Computed values

Ca2 Cu3 Ga6 (space group P6̄2m) | r²SCAN-L | unit-cell volume 202.0 Å³ | number of formula units Z 1
black orthorhombic caesium lead iodide | PET-MAD-S 1.6 (machine-learned potential) | volume of the unit cell (Z = 4) 922.4 Å³